| compound | space group | case | functional | result |
|---|---|---|---|---|
| ZrV2Ru3 | P4/mmm | - | DFT (r2SCAN) | optical reflectivity R at 450 nm 66 %; optical reflectivity R at 550 nm 63 %; optical reflectivity R at 633 nm 62 %; optical reflectivity R at 650 nm 61 % |
| Ge | - | V migration by the interstitial mechanism, diamond-cubic, charge +2, unpaired electrons: 3 | hybrid DFT (HSE06) | 3D migration barrier 1.08 eV |